First-principles data

Li2ZnGe2O6 (P2) / PBE / cell volume (Z = 1) 160.5 Å³
Pt5PdGe2Si (Amm2) / PBEsol / cell volume 266.9 Å³ / number of formula units Z 2
Ba2CuTeO6 (I4/mmm) / PBEsol / cell volume (20 atoms) 266.1 Å³
LiAgBe2P2 (P4mm) / PET-OMat-S (machine-learned potential) / cell volume (6 atoms) 82.49 Å³
ScMgAg (P-62m) / r2SCAN / cell volume (Z = 3) 186.7 Å³
Cd2Zn3SSe4 (R3m) / Stillinger-Weber (force field) / cell volume (hexagonal axes) 723.3 Å³ / number of atoms in the cell 30 / volume per atom 24.11 Å³
NbTaCSi (Pmm2) / PBEsol / cell volume (4 atoms) 56.90 Å³
KTlIn2Cl4 (P2/m) / r2SCAN / cell volume (Z = 1) 260.0 Å³
FeAg (P4/mmm) / MACE-MPA-0 (machine-learned potential) / cell volume (2 atoms) 30.11 Å³
Cu2RuO4 (P2/m) / r2SCAN / cell volume 152.6 Å³ / number of atoms in the cell 14 / volume per atom 10.90 Å³
PdPt4Cu4 (I4/mmm) / r2SCAN / cell volume 247.3 Å³ / number of atoms in the cell 18
In2TeSe (P-3m1) / r2SCAN+D3(BJ) / cell volume 262.1 Å³ / number of formula units Z 2
SrAl4 (I4/mmm) / PBEsol / cell volume 218.6 Å³ / number of atoms in the cell 10
C13H18N2O (P21) / r2SCAN+rVV10 / cell volume 548.1 Å³ / number of formula units Z 2
hcp Pd (P63/mmc) / r2SCAN / cell volume (2 atoms) 30.00 Å³
AuMnSi (F-43m) / SevenNet-l3i5 (machine-learned potential) / cell volume 222.5 Å³ / number of atoms in the cell 12 / volume per atom 18.54 Å³